Within r2SCAN, BaMgPd (P4/nmm) is found to have a ΔE_hull of 6 meV atom⁻¹, a cohesive energy per atom of 3.11 eV atom⁻¹, a density of states at the Fermi energy of 0.30 per eV per atom, an unenhanced Sommerfeld coefficient γ of 2.13 mJ/(mol K²) and a ρ of 5.20 g/cm^3.
Within r2SCAN, La2Pt5Al3 (Ibam) is found to have a ΔE_hull of 60 meV atom⁻¹, a cohesive energy per atom of 5.85 eV atom⁻¹, a density of states at the Fermi energy of 0.55 per eV per atom, an unenhanced Sommerfeld coefficient γ of 12.9 mJ/(mol K²), a ρ of 11.37 g/cm^3 and a SOC-corrected formation energy of -1.124 eV atom⁻¹.